{"formula": "Mn2ScO5(OH)", "sg": "Cm, No. 8", "xc": "r²SCAN+rVV10", "calculated least direct gap [eV]": 2.31}
{"formula": "SrI2", "sg": "Fm-3m", "xc": "r²SCAN+rVV10", "calculated least direct gap [eV]": 3.46}
{"formula": "chalcopyrite LiInTe2", "expt.": "band gap 1.46 eV (chalcopyrite)", "xc": "HSE06", "calculated least direct gap [eV]": 2.31}
{"formula": "scheelite-type NaReO4", "xc": "HSE06", "calculated least direct gap [eV]": 5.05}
{"formula": "InReO4F2", "sg": "P-1, No. 2", "xc": "HSE06", "calculated least direct gap [eV]": 4.93}
{"formula": "Cs2KInP2", "sg": "Ibam, No. 72", "xc": "HSE06", "calculated least direct gap [eV]": 1.75}
{"formula": "TlAsO3", "sg": "R-3", "xc": "HSE06", "calculated least direct gap [eV]": 4.24, "density [g/cm³]": 5.95, "energy above competing phases [meV/atom]": -40}
{"formula": "TlInCl2", "sg": "P21, No. 4", "xc": "HSE06", "calculated least direct gap [eV]": 2.58}
{"formula": "K3TlAl4Te8", "sg": "Cc, No. 9", "xc": "HSE06", "calculated least direct gap [eV]": 2.62}
{"formula": "Rb3TaS4", "sg": "Pnma, No. 62", "xc": "HSE06", "calculated least direct gap [eV]": 3.85, "calculated band gap with spin-orbit coupling [eV]": 3.83, "density [g/cm³]": 3.52, "energy above competing phases [meV/atom]": -205}
{"formula": "Y3O3ICl2", "sg": "C2/m", "xc": "HSE06", "calculated least direct gap [eV]": 4.59}
{"formula": "fluoborite (Mg3(BO3)F3)", "xc": "r2SCAN", "calculated least direct gap [eV]": 6.44}
{"formula": "LiCrVF6", "sg": "P-31c, No. 163", "xc": "r²SCAN+U", "calculated least direct gap [eV]": 1.24}
{"formula": "Li2(N3)Cl", "sg": "C222", "xc": "PBE", "calculated least direct gap [eV]": 4.68}
{"formula": "Ca2CeScO5", "sg": "Cmcm, No. 63", "xc": "r²SCAN+U", "calculated least direct gap [eV]": 0.62}
{"formula": "IrAsTe", "sg": "P213, No. 198", "xc": "r2SCAN", "calculated least direct gap [eV]": 1.62}
{"formula": "Cs2PbS3", "sg": "Cmcm, No. 63", "xc": "HSE06", "calculated least direct gap [eV]": 1.31}
{"formula": "Rb2VBr4", "sg": "I4/mmm", "xc": "r²SCAN+U+rVV10", "calculated least direct gap [eV]": 2.78}
{"formula": "ε-FeO(OH)", "sg": "Pmn21, No. 31", "xc": "r²SCAN+rVV10", "calculated least direct gap [eV]": 1.24}
{"formula": "TiGeTe6", "sg": "C2/m, No. 12", "xc": "HSE06", "calculated least direct gap [eV]": 0.75}
{"formula": "NaLiNi2F6", "sg": "Pc, No. 7", "xc": "HSE06", "calculated least direct gap [eV]": 6.26}
{"formula": "Li2HfN2", "sg": "P42/nmc, No. 137", "xc": "HSE06", "calculated least direct gap [eV]": 4.12}
{"formula": "Ag2PtBr4", "sg": "Cmce", "xc": "HSE06", "calculated least direct gap [eV]": 2.53}
{"formula": "GeIBr", "sg": "Pmmn, No. 59", "xc": "r²SCAN+D4", "calculated least direct gap [eV]": 1.70}